At the r²SCAN level, NiTi6N7 [P21/m] shows a calculated density of 5.27 g/cm^3, a signed distance to the hull of all other phases (positive above) of 68 meV/atom, an E<sub>coh</sub> of 6.37 eV atom⁻¹ and an electronic density of states at the Fermi level N(E<sub>F</sub>) of 0.32 per eV per atom.

At the r²SCAN level, the (100) surface plane of In<sub>3</sub>Na<sub>3</sub>O<sub>8</sub>Pd [C2/m] shows a surface energy of 0.8 J m-2.